DFT results

Heusler Pd2ZrAl by r2SCAN meta-GGA -> volume of the conventional unit cell 265.0 Å³, number of atoms in the cell 16
tetragonal MgPd5Cu2 (I4/mmm, #139) by DFT (PBEsol) -> volume of the conventional unit cell (Z = 2) 223.4 Å³